First-principles data

monoclinic TlIn₂UBr₈ (space group P2/m, monoclinic); HSE06; theoretical band gap in one spin channel: 2.32 eV
tetragonal Rh₂RuO₆ (space group P4₂/mnm, tetragonal); HSE06; theoretical band gap in one spin channel: 1.61 eV
rhombohedral Cs₂LaCu₃F₁₂ (space group R-3m, rhombohedral); HSE06; theoretical band gap in one spin channel: 7.41 eV
cubic BaInO₃ (space group Pm-3m, cubic); HSE06; theoretical band gap in one spin channel: 4.70 eV
monoclinic Na₃CrV₂Te₆ (space group C2/m, monoclinic); HSE06; theoretical band gap in one spin channel: 1.39 eV
rhombohedral K₆SbF₁₂ (space group R-3, rhombohedral); HSE06; theoretical band gap in one spin channel: 5.82 eV
monoclinic Cu₃TcBr₂F₆ (space group C2/m, monoclinic); HSE06; theoretical band gap in one spin channel: 1.73 eV
trigonal RbTl₃Mn₂Cl₉ (space group P-3m1, trigonal); HSE06; theoretical band gap in one spin channel: 4.91 eV
trigonal ZnPtAsO₆ (space group P-31c, trigonal); HSE06; theoretical band gap in one spin channel: 4.32 eV
BaCrN3 (space group Cmcm); HSE06; theoretical band gap in one spin channel: 1.37 eV
Na2PaPuTe4 (space group P2/m); HSE06; theoretical band gap in one spin channel: 2.19 eV
tetragonal BaMn₂CmO₆ (space group P4/mmm, tetragonal); HSE06; theoretical band gap in one spin channel: 3.55 eV
UNSe (space group P4/nmm); HSE06; theoretical band gap in one spin channel: 0.59 eV
EuCu3Mn4O12 (space group Im-3); HSE06; theoretical band gap in one spin channel: 2.47 eV
monoclinic Na₅NpSe₆ (space group C2/m, monoclinic); HSE06; theoretical band gap in one spin channel: 3.12 eV